First-principles data

| Formula | Space group | Method | Result |
|---|---|---|---|
| trigonal GeSi3 | P3m1 | PBEsol | unit-cell volume (4 atoms) 82.97 Å³; volume per atom 20.74 Å³ |
| monoclinic VAlLi3S4 | P21/m | r²SCAN+rVV10 | unit cell volume 313.2 Å³; number of atoms in the cell 18; volume per atom 17.40 Å³ |
| trigonal HfPbN2O8 | P-3 | HSE06 | cell volume V (12 atoms) 141.1 Å³ |
| K2SiO3 | Cmce | r2SCAN | cell volume V (48 atoms) 751.2 Å³ |
| monoclinic sodium orthotantalate | C2/c | r²SCAN+rVV10 | cell volume V (Z = 8) 755.8 Å³ |
| tetragonal W3GeSi2 | P4/mmm | PET-MAD-S 1.6 (machine-learned potential) | unit-cell volume (6 atoms) 85.80 Å³ |
| osbornite (titanium(III) nitride) | - | SevenNet-l3i5 (machine-learned potential) | cell volume 76.82 Å³; number of atoms in the cell 8 |
| MgHfZnGa | Pmmm | HISS | cell volume V (4 atoms) 69.77 Å³; volume per atom 17.44 Å³ |